r²SCAN run on CuAu-ordered GaInP2 finished: cell volume V = 91.59 Å³, number of formula units Z = 1, volume per atom = 22.90 Å³
PET-MAD-S 1.6 (machine-learned potential) run on CsCl-type YIn finished: cell volume V = 52.96 Å³, number of atoms in the cell = 2, volume per atom = 26.48 Å³
r²SCAN run on ReTaGe in P-62m, hexagonal finished: cell volume V = 138.9 Å³, number of atoms in the cell = 9, volume per atom = 15.43 Å³
GFN1-xTB (tight binding) run on Mo2W2Se7Te in P3m1, trigonal finished: cell volume V = 232.1 Å³, number of atoms in the cell = 12, volume per atom = 19.35 Å³
GGA-PBEsol run on MgSn2Pb3S6 in C2/m, monoclinic finished: cell volume V (24 atoms) = 569.9 Å³, volume per atom = 23.75 Å³
r²SCAN run on V2NiH6 in Cm finished: cell volume V (Z = 2) = 115.9 Å³, volume per atom = 6.440 Å³
DFT-LDA run on Ba4S3O in Pm-3m, cubic finished: cell volume V (8 atoms) = 230.9 Å³
r²SCAN run on TaTi2C3 in Pnma, orthorhombic finished: cell volume V (Z = 4) = 251.8 Å³
SCAN+rVV10 run on Ga2Se5 in C2/m, monoclinic finished: cell volume V (Z = 2) = 349.9 Å³
MS2 run on rocksalt GaP in Fm-3m, cubic finished: cell volume V = 134.3 Å³, number of atoms in the cell = 8
rev-vdW-DF2 run on Ti2HfS6 in C2/m, monoclinic finished: cell volume V (18 atoms) = 358.3 Å³
r²SCAN run on RbC in Immm, orthorhombic finished: cell volume V = 243.4 Å³, number of formula units Z = 4
PET-OMAD-S (machine-learned potential) run on W2C in Pnnm, orthorhombic finished: cell volume V = 73.82 Å³, number of formula units Z = 2
GGA-PBEsol run on TaH2 in Fm-3m finished: cell volume V (12 atoms) = 90.69 Å³
MACE-MPA-0 (machine-learned potential) run on Cs3AuI2 in I4/mmm finished: cell volume V = 686.1 Å³, number of atoms in the cell = 12
HSE run on ZnIrTi4 in P4/mmm, tetragonal finished: cell volume V (Z = 1) = 94.03 Å³, volume per atom = 15.67 Å³
r²SCAN run on Hf3Pd2Al3 in P-62m finished: cell volume V = 146.0 Å³, number of formula units Z = 1, volume per atom = 18.25 Å³
GGA-PBE run on MgRuO3 in C2/c finished: cell volume V (40 atoms) = 469.7 Å³
rev-vdW-DF2 run on TiSn2TaS8 in P2/m finished: cell volume V = 258.3 Å³, number of atoms in the cell = 12, volume per atom = 21.53 Å³
GGA-PBEsol run on AgCuMgCa3 in I4/mmm, tetragonal finished: cell volume V (24 atoms) = 606.4 Å³
GGA-PBE run on BaRhPb in Pnma finished: cell volume V = 328.6 Å³, number of atoms in the cell = 12
r²SCAN run on thiospinel Cr2MnS4 finished: cell volume V (Z = 8) = 1033 Å³
GGA-PBEsol run on MgMn in Pm-3m (remark: not the ground state) finished: cell volume V = 32.77 Å³, number of atoms in the cell = 2, volume per atom = 16.38 Å³
r²SCAN run on Cm2SeF4 in R-3m finished: cell volume V (hexagonal axes) = 329.1 Å³, number of atoms in the cell = 21
HSE run on rocksalt TiN in Fm-3m, cubic finished: cell volume V = 74.48 Å³, number of formula units Z = 4
SevenNet-l3i5 (machine-learned potential) run on Ni2Hf3Si3 in Cmcm, orthorhombic finished: cell volume V (32 atoms) = 490.0 Å³
r²SCAN run on InPt2Mg in I4/mmm, tetragonal finished: cell volume V = 131.9 Å³, number of atoms in the cell = 8
GGA-PBE run on α-Bi finished: cell volume V (hexagonal axes, 6 atoms) = 220.3 Å³, volume per atom = 36.72 Å³
PET-OMAD-S+D3(BJ) (machine-learned potential) run on rhombohedral LaOF in R-3m, rhombohedral finished: cell volume V (hexagonal axes, Z = 6) = 288.6 Å³, volume per atom = 16.03 Å³
HSE run on AlMgAsSe in Pmn21, orthorhombic finished: cell volume V (16 atoms) = 392.6 Å³, volume per atom = 24.54 Å³
r²SCAN run on Ga3RuZr3 in C2/m, monoclinic finished: cell volume V = 515.8 Å³, number of formula units Z = 4
GGA-PBEsol run on AlScBiLaO6 in R3, rhombohedral finished: cell volume V (hexagonal axes) = 358.6 Å³, number of formula units Z = 3, volume per atom = 11.95 Å³